Calculated properties

Sr2Sc3InO8 (Cm)
functional: hybrid DFT (HSE06)
unit cell volume (28 atoms): 356.9 Å³

MgMn3Br8 (R-3m)
functional: r²SCAN+U+rVV10
volume of the conventional unit cell (hexagonal axes, 36 atoms): 967.3 Å³

WPt2 (Immm)
functional: PET-OMAD-S (machine-learned potential)
cell volume (Z = 2): 89.76 Å³
volume per atom: 14.96 Å³

Sc2MgNi (F-43m)
functional: DFT (r2SCAN)
cell volume V: 288.0 Å³
number of formula units Z: 4

Hf2PdPt3 (Pmc21)
functional: DFT (r2SCAN)
cell volume (12 atoms): 201.7 Å³

W2MoTiTe8 (P3m1)
functional: rev-vdW-DF2
conventional cell volume: 309.4 Å³
number of formula units Z: 1

BaSrCa3Te5 (Cm)
functional: DFT-PBEsol
cell volume V: 683.6 Å³
number of atoms in the cell: 20

Ga8PAs6Sb (R3m)
functional: PET-OMat-S (machine-learned potential)
unit-cell volume (hexagonal axes): 1161 Å³
number of formula units Z: 3